Q: What does r2SCAN+rVV10 give for the alpha-Bi4(P2Se6)3(11-1) surface?
A: The surface energy γ is 0.30 J m-2.

Q: What does r2SCAN+rVV10 give for C8H10Br2N6O2Zn [P-1]?
A: The effective mass of electrons is 11.00 m0.

Task: estimate the r2SCAN+rVV10 result for Fm-3m MgO(100) on top of Pnnm In4Se3(010).
Answer: separation work 0.245 J m-2, minimum interfacial distance 2.84 Å and interfacial dipole -0.743 eV

Task: estimate the r2SCAN+rVV10 result for Fm-3m Pd(111) on P42/mnm GeO2(100) (remark: this method failed a lab check: work of separation).
Answer: separation work 0.80 J m-2

Q: What does r2SCAN give for Ag2TeO4 [Pbam]?
A: The E_form is -0.64 eV atom⁻¹.

Task: estimate the r2SCAN+rVV10 result for K2ReBr4F2 [C2/m].
Answer: main component Vzz of the EFG tensor at F 10.5 ×10²¹ V/m² and F quadrupolar asymmetry parameter ηQ 0.01

Task: estimate the r2SCAN result for the Gd-Rh-Cd compound GdRh4Cd [F-43m].
Answer: imaginary part of the dielectric constant due to interband transitions at 0.5 eV 110, imaginary part of the dielectric constant due to interband transitions at 0.75 eV 81, imaginary part of the dielectric constant due to interband transitions at 1 eV 59, imaginary part of the dielectric constant due to interband transitions at 1.25 eV 42, imaginary part of the dielectric constant due to interband transitions at 1.5 eV 30 and imaginary part of the dielectric constant due to interband transitions at 2 eV 23

Task: estimate the r2SCAN with HSE06 band edges result for Al on Mg's site in Bi2MgO6 [P42/mnm] (in equilibrium with the phases into which the crystal would decompose) (remark: further charges may be stable).
Answer: formation energy (EF = Eg/2) -0.57 eV

Task: estimate the PBEsol result for the Ti-Nb-Pd compound TiNbPd2 [P4/mmm].
Answer: bulk elastic modulus 194 GPa

Task: estimate the G₀W₀@HSE06 result for the strontium bismuth oxide Sr2Bi2O5 [Pnma] (at the r²SCAN equilibrium geometry).
Answer: calculated minimum direct band gap 4.30 eV

Q: What does r2SCAN give for the Y-Pt-Ga-Sn compound Y2Pt3GaSn4 [P-4m2]?
A: The unscreened plasma energy of the conduction electrons is 4.02 eV, the minimum Drude plasma frequency over polarization directions is 2.36 eV, the lowest volume plasmon energy Ep is 14.26 eV, the solar absorptivity of the opaque material is 45 %, the T_lum (film thickness 10 nm) is 22 % and the hyperbolic spectral bandwidth Δ(ħω) is 0.00 eV.

Task: estimate the r2SCAN+rVV10 result for TlLaSnCl6 [P-31c].
Answer: per-atom electron population of the occupied Sn(5s) states 2.0, occupied Sn 5s band center relative to the valence band maximum -4.42 eV, per-atom electron population of the occupied Sn(5p) states 1.3, per-atom electron population of the occupied Cl(3p) states 5.4 and occupied Cl 3p band center relative to the valence band maximum -2.56 eV

Q: What does r2SCAN give for the lead zirconium sulfide PbZrS3 [Pnma]?
A: The bulk elastic modulus is 32 GPa.

Q: What does r2SCAN+rVV10 give for the rubidium magnesium phosphide RbMgP [P4/nmm] (temperature: 600 K)?
A: The heat-carrier mean free path (median) is 18 nm, the median speed of heat-carrying phonons is 2.4 km s⁻¹ and the median τ of heat-carrying phonons is 6.4 ps.

Task: estimate the r2SCAN+rVV10 result for Ba0.34Zr0.08Te0.58O1.66 glass (remark: a learned potential made the glass).
Answer: Cahill-Pohl minimum thermal conductivity at 300 K 0.49 W/(m K), κ_min (Cahill-Pohl, high-T limit) 0.51 W/(m K), longitudinal speed of sound 3.09 km s⁻¹ and shear wave speed 1.65 km s⁻¹

Q: What does r2SCAN give for the Fe-Co compound Fe7Co [P2/m]?
A: The on-site magnetic moment m_Co is 1.98 μ_B.

Task: estimate the r2SCAN+rVV10 result for the gold tin fluoride AuSnF6 [P-1].
Answer: hole mass 5° off [101] 8.0 m0, hole mass 16° off [10−1] 14 m0 and effective hole mass at 13 degrees from the direction perpendicular to the a–c plane 41 m0

Task: estimate the r2SCAN result for the La-Ag-Ga compound LaAgGa2 [Cmcm].
Answer: La-5d N(EF) per eV per La atom 0.76, La-4f N(EF) per eV per La atom 0.082, Ag-4d N(EF) per eV per Ag atom 0.090, Ga-4s N(EF) per eV per Ga atom 0.035 and Ga-4p N(EF) per eV per Ga atom 0.36

Q: What does r2SCAN give for the sodium plutonium vanadium sulfide Na3Pu3VS8 [R-3m]?
A: The saturation magnetization is 0.52 T and the electron spin polarisation at εF is 100 %.

Task: estimate the r2SCAN result for the molybdenum aluminum germanide MoAlGe [P3_212].
Answer: E_form -0.27 eV atom⁻¹

Q: What does r2SCAN give for Ba2Pt6ZnSn [C2/m]?
A: The unscreened plasma energy of the conduction electrons is 2.69 eV, the minimum Drude plasma frequency over polarization directions is 1.94 eV, the lowest volume plasmon energy Ep is 11.19 eV, the solar absorptivity of the opaque material is 48 %, the T_lum (film thickness 10 nm) is 22 % and the hyperbolic spectral bandwidth Δ(ħω) is 0.00 eV.

Q: What does r2SCAN give for the platinum chromium titanium oxide PtCrTiO6 [P4_2nm]?
A: The ωp is 0.22 eV, the Fermi velocity vF (rms) is 1.13 ×10⁵ m/s, the minimum unscreened plasma frequency is 0.16 eV, the ħω_p (max) is 0.24 eV and the transport spin polarisation is 100 %.

Q: What does HSE06 give for Sm3MgAlS7 [P63] (remark: 4f levels left out)?
A: The calculated energy band gap is 3.46 eV.

Task: estimate the r2SCAN result for the vanadium molybdenum germanide V3Mo3Ge2 [R32].
Answer: average Bader charge of V 0.80 e, average Bader charge of Mo -0.17 e and average Bader charge of Ge -0.94 e

Q: What does HSE06 with spin–orbit coupling give for the interface of AlP1−xSbx (x = 0.125) with AlAs, strained to GaAs (110)?
A: The conduction band discontinuity ΔEc (positive if higher in AlAs) is 0.256 eV, the valence band discontinuity ΔEv (positive if higher in AlP0.875Sb0.125) is 0.030 eV, the calculated bandgap of AlP0.875Sb0.125 is 1.683 eV and the calculated bandgap of AlAs is 1.969 eV.

Task: estimate the r2SCAN result for the lithium neptunium vanadium oxide LiNp2VO8 [Cmmm].
Answer: net magnetic moment μ 0.33 μB per atom

Task: estimate the r2SCAN+rVV10 with HSE06 band edges result for the Fm-3m Na2S(110)/P2_1/c ZrO2(11-1) heterojunction.
Answer: valence band discontinuity ΔEv (positive if higher in Na2S) 1.38 eV and conduction band discontinuity ΔEc (positive if higher in Na2S) -0.23 eV

Task: estimate the r2SCAN result for Na2CS3 [C2/c].
Answer: shear elastic modulus 6.7 GPa, Young modulus 17.8 GPa, Poisson's ratio ν 0.33, theoretical density 1.99 g/cm³, bulk modulus under hydrostatic loading 17.5 GPa and elastic anisotropy index Aᵁ 2.7

Task: estimate the r2SCAN result for RbPHS3 [C2/m].
Answer: main component Vzz of the EFG tensor at Rb 1.55 ×10²¹ V/m², Rb quadrupolar asymmetry parameter ηQ 0.10, magnitude of CQ(Rb) 4.99 MHz, max. NQR freq. (Rb) 2.50 MHz, main component Vzz of the EFG tensor at P -1.79 ×10²¹ V/m² and P quadrupolar asymmetry parameter ηQ 0.75

Task: estimate the r2SCAN result for a random alloy of Ta0.222Cr0.778Si2 [P6222].
Answer: enthalpy of mixing 60.8 meV atom⁻¹, symmetric Margules parameter W 1.055 eV per shared site, net spin magnetic moment per atom 0.05 μB per atom, theoretical density 6.16 g/cm³ and relative volume of mixing ΔV_mix/V_Vegard 1.1 %

Q: What does r2SCAN give for the fcc Cu(100) surface (Cu termination above Cu)?
A: The tensile surface stress τ averaged over in-plane directions is 1.9 N/m.

Q: What does r2SCAN with spin–orbit coupling give for the manganese vanadium oxide MnVO3 [Cmcm]?
A: The spin contribution to the magnetization is 0.94 T.